Calculated properties

* Pd2Ni3 in I4/mmm: DFT (r2SCAN) (remark: another spin order may be lower) total spin moment 2.88 μB per formula unit
* Pb2La2O7 in Fd-3m: DFT (r2SCAN) total spin moment 0.00 μB/formula unit
* B1 Bi12 Ga11 O48 in Cmmm: hybrid DFT (HSE06) total spin moment per formula unit 0.00 μB
* Cr3 Hf2 N7 Ti2 in R3m: TM (remark: another spin order may be lower) total magnetic moment 5.97 μB per formula unit
* Co6 Ni1 Pd1 in Pmm2: r2SCAN-L (remark: another spin order may be lower) net magnetic moment per f.u. 11.25 μB
* Fe1 Ru2 Sc3 in P4/mmm: WC (remark: other calculations of this phase find no net moment) net magnetic moment 1.41 μB per formula unit
* Cr3 Cu1 Te8 Ti1 in R3m: DFT (r2SCAN) (remark: another spin order may be lower) net magnetic moment 8.23 μB/formula unit
* Nb1 O6 Ru1 Sr2 in P4/mmm: DFT (LDA) total magnetic moment per formula unit 0.99 μB
* KLiBaGeO4 in I-4: hybrid DFT (HSE06) net magnetic moment 0.00 μB per formula unit
* Ca1 Ni1 O6 Te1 in P312: r2SCAN+U net moment 0.00 μB/formula unit
* Ge1 Pt5 Sc1 in I4/mmm: DFT (r2SCAN) net magnetic moment 0.00 μB/formula unit
* Cu3 K3 P2 in R$\bar{3}$m: hybrid DFT (HSE06) magnetic moment 0.00 μB per formula unit
* Mo3 Se5 Te3 V1 in P3m1: r2SCAN+rVV10 (remark: another spin order may be lower) magnetic moment 1.26 μB per formula unit
* As2 Bi8 Si44 W23 in P4/mmm: DFT (r2SCAN) total spin moment 0.00 μB/formula unit
* B1 Cl4 Li1 in I$\bar{4}$: DFT (r2SCAN) total magnetic moment per formula unit 0.00 μB
* Al2 Co1 O8 Te1 in Cmmm: DFT (r2SCAN) (remark: other calculations of this phase find no net moment) magnetic moment 1.00 μB per formula unit
* Mg4As2Te in Fd-3m: r2SCAN+rVV10 net moment per formula unit 0.00 μB
* ZrNb2ReS8 in P3m1: vdW-DF (remark: doubtful: a missing or small moment may come from starting with too little spin, or none) total spin moment per formula unit 0.00 μB
* Sr16Al8Ta3Nb5O48 in R-3m: hybrid DFT (HSE06) total spin moment 0.00 μB per formula unit
* Na4Ag2Co3O6 in C2/c: DFT (r2SCAN) (remark: another spin order may be lower) net magnetic moment per f.u. 3.0 μB
* Cs3NiF5 in P4/mbm: PBE+U (remark: another spin order may be lower) total magnetic moment 2.00 μB/formula unit
* Fe3 Ir4 Ni2 Si3 in P$\bar{3}$m1: AM05 (remark: another spin order may be lower) total spin moment 10.31 μB per formula unit
* Hf1 Mg1 S3 in C2/m: DFT (r2SCAN) net magnetic moment 0.00 μB per formula unit
* Ba3GeTeS4 in Pnma: HSEsol net magnetic moment per f.u. 0.00 μB
* Ga1 Rh1 Sb3 Y1 in C2/m: r2SCAN+rVV10 net moment 0.00 μB/formula unit
* Cr1 Li1 O4 P1 in I$\bar{4}$: DFT-PBEsol (remark: another spin order may be lower) magnetic moment 4.00 μB per formula unit
* Li3 Nb1 S4 in I$\bar{4}$3m: r2SCAN+rVV10 total spin moment 0.00 μB per formula unit
* N3 Ta1 Ti1 in R3c: DFT (r2SCAN) total spin moment per formula unit 0.00 μB
* Ag2 Ba1 Cl4 in I422: DFT (r2SCAN) total magnetic moment per formula unit 0.00 μB
* Al1 Cu2 Ti1 in P4/mmm: v2-sregTM (remark: another spin order may be lower) total magnetic moment 0.86 μB/formula unit
* MgMnGe in P4/nmm: WC (remark: other calculations of this phase find no net moment) magnetic moment 2.01 μB/formula unit
* Al2 Ca1 O6 Th1 in Pmc2$_1$: DFT (r2SCAN) net magnetic moment 0.00 μB per formula unit